Calculated properties

formula & space group & system & theory & remark & result \\
\hline
La2CoPtO6 & P21/c & (010) surface, 11.6 Å film & r2SCAN & doubtful & surface electron affinity χ 4.5 eV \\
orthorhombic BaLa2S4 & No. 62 & (102)-oriented surface, BaS termination above Ba, from the bulk band edges & r2SCAN+rVV10 & - & surface electron affinity χ 2.6 eV \\
Sc2Se3 (scandium(III) selenide) & - & 2D slab & r2SCAN & - & electron affinity χ 4.8 eV \\
monoclinic SrTcO3 & No. 12 & (100)-oriented surface, slab thickness = 6.1 Å & HSE06 & - & surface electron affinity χ 2.0 eV \\
orthorhombic CoCrF5 & No. 71 & (010)-oriented surface, F termination above CoCrF3, from the bulk band edges & r2SCAN+U & - & surface electron affinity χ 3.8 eV \\
tetragonal Cs2AgCl7 & No. 139 & (010)-oriented surface, slab thickness = 15.1 Å & r2SCAN & - & surface electron affinity χ 6.2 eV \\
monoclinic CsCN5 & No. 14 & (011)-oriented surface, N termination above CsN, from the bulk band edges & HSE06 & - & surface electron affinity χ 3.1 eV \\
NaBe4SbO7 & P63mc & (0001) surface, ending in Be over NaO3, from the bulk band edges & HSE06 & - & surface electron affinity χ 1.0 eV \\
InWO4 & P21/c & (11-1) surface, ending in O over O and In2W2O4, from the bulk band edges & r2SCAN+U & - & surface electron affinity χ 4.5 eV \\
monoclinic Ba2Sr3Sb4 & No. 14 & (010)-oriented surface, Ba termination above Sr, from the bulk band edges & r2SCAN+rVV10 & - & surface electron affinity χ 2.1 eV \\
tetragonal Cs3CdCl5 & No. 140 & (110)-oriented surface, Cs2Cl2 termination above CsCl2, from the bulk band edges & r2SCAN+rVV10 & - & surface electron affinity χ 2.2 eV \\
YNiSb & F-43m & (111) surface, ending in Y over Ni, from the bulk band edges & HSE06 & - & surface electron affinity χ 2.8 eV \\
LaTa3O9 & C2/m & (100) surface, ending in half a plane of O over 2 O and Ta, from the bulk band edges & HSE06 & - & surface electron affinity χ 4.1 eV \\
triclinic SrGeO3 (strontium germanate) & No. 2 & (011)-oriented surface, Sr (out of SrO2) termination above O, 2 O (out of GeO3), O, SrGe, GeO (out of GeO3), O, Sr, 2 O (out of SrO2) and Ge2O2, from the bulk band edges & r2SCAN & - & surface electron affinity χ 1.2 eV \\
Re2SSe2Te & P-1 & sheet, 2 layers & rVV10 & - & surface electron affinity χ 4.2 eV \\
Ruddlesden-Popper strontium orthotitanate & - & (100)-oriented surface, slab thickness = 5.8 Å & MS-B86bl & - & surface electron affinity χ 1.6 eV \\
tetragonal AgZn2AlSe4 & No. 121 & (001)-oriented surface, a half-occupied layer of Zn termination above 2 Se, from the bulk band edges & r2SCAN & - & surface electron affinity χ 4.0 eV \\
pyrochlore yttrium ruthenate & - & (100)-oriented surface, a half-occupied layer of Y2Ru2 termination above O, from the bulk band edges & r2SCAN & - & surface electron affinity χ 3.2 eV \\
ScGeBiTe4 & - & 2D slab, +1.5% in-plane biaxial strain & HSEsol & doubtful & electron affinity χ 5.1 eV \\
trigonal Sr3MnSn2O9 & No. 164 & (10-12)-oriented surface, a half-occupied layer of O termination above Sr3MnSn2O3, from the bulk band edges & r2SCAN+U & - & surface electron affinity χ 5.2 eV \\
monoclinic Ca2Fe7O11 & No. 12 & (001)-oriented surface, CaO termination above O and Fe, from the bulk band edges & HSE06 & - & surface electron affinity χ 1.5 eV \\
monoclinic Ba3Ga10GeO20 & No. 12 & (100)-oriented surface, 2 O termination above Ba, from the bulk band edges & r2SCAN & - & surface electron affinity χ 2.2 eV \\
MgFeCrO4 & Imma & (110) surface, ending in half a plane of Mg over 2 O, from the bulk band edges & r2SCAN+U & - & surface electron affinity χ 3.5 eV \\
rhombohedral Sr3CaIrO6 & No. 167 & (02-21)-oriented surface, O termination above SrCaO (out of SrCaO2) and O, from the bulk band edges & r2SCAN & - & surface electron affinity χ 2.8 eV \\